SevenNet-l3i5 (machine-learned potential) gives SnSeO5 (No. 62) a cell volume of 474.5 Å³ and a number of atoms in the cell of 28.

GGA-PBE gives SnGe9Si6 (No. 156) a cell volume of 370.9 Å³ and a number of formula units Z of 1.